DFT results

optB88-vdW predicts that RuO4 [I-42m] (at 6 GPa) has a lowest ω_opt(Γ) (< 0 if imaginary) of 169.8 cm⁻¹.